DFT results

Q: What does PBEsol give for YAu2 (I4/mmm)?
A: The volume of the conventional unit cell is 121.2 Å³ and the number of formula units Z is 2.